First-principles data

compound; symmetry; theory; cohesive energy per volume by diffusion Monte Carlo [eV/Å³]
Sc2OSe2; Pnma, #62; derived from r²SCAN and from diffusion Monte Carlo on cohesion (with LDA's fixed nodes); 0.300